DFT results

Task: estimate the r2SCAN+SOC result for a (110) slab of Te4Ti (P4/mcc, no. 124) (film thickness 18.2 Å).
Answer: work function 4.46 eV

Q: What does r2SCAN+rVV10 give for a (0001) slab of Cu4Se3 (R-3m, no. 166)?
A: The work function is 5.51 eV.

Task: estimate the r²SCAN result for a (001) slab of MoTa7 (C2/m, no. 12) (outermost layer a half layer of Mo, subsurface Ta).
Answer: work function 3.80 eV

Q: What does r2SCAN+rVV10 give for a (101) slab of CuPt4 (I4/m, no. 87) (film thickness 9.8 Å)?
A: The work function is 5.22 eV.

Task: estimate the r²SCAN result for a (001) slab of Ba2Cu3O7Sm (Pmmm, no. 47) (outermost layer Cu, subsurface 2 O).
Answer: work function 5.84 eV

Task: estimate the r²SCAN result for the (001) surface of Mn2FeGe3 (Cmmm) (ending in 2 Ge over Mn2FeGe).
Answer: work function 5.01 eV

Q: What does r²SCAN give for a (112) slab of ordered BaIn0.5Ga2Al1.5 (P-4m2, no. 115) (outermost layer Al, subsurface Ga)?
A: The work function is 3.58 eV.

Task: estimate the r2SCAN+rVV10 result for a (100) slab of Ag2InS4Sn (Pmn21, no. 31) (outermost layer InSnS2, subsurface S).
Answer: work function 4.70 eV